monoclinic K2Sb4S7 (C2/c, #15) was studied in HSE06, on the structure from r²SCAN+rVV10, of the electrons alone, at long wavelengths, where its birefringence in HSE06 equals 0.375 and its refractive index in HSE06 equals 2.515.
Within r²SCAN + spin-orbit coupling, conduction-band electrons in trigonal SrTaAsO6 (P312, #149) is found to have a Seebeck coefficient at 600 K (doping 1e+18 per cm³) of -551 μV/K, a Seebeck coefficient at 600 K (doping 1e+19 per cm³) of -355 μV/K, a Seebeck coefficient at 600 K (doping 1e+20 per cm³) of -172 μV/K and a Seebeck coefficient at 600 K (doping 1e+21 per cm³) of -55 μV/K.
Within r²SCAN+rVV10, a monoclinic Cu2GeS3(010)/cubic GeTe(110) stack is found to have a work of separation of 0.418 J/m², a shortest distance across of 2.44 Å and an interface dipole of 0.249 eV.
Sc2C3N6 (C2/m) was studied in r2SCAN, where its hole mass (harmonic mean over directions) equals 1.216 m_e, its shear modulus (Hill average) equals 58.23 GPa, its Young's modulus (Hill average) equals 151.4 GPa, its Poisson's ratio (Hill average) equals 0.300 and its longitudinal speed of sound in a polycrystal equals 8.400 km/s.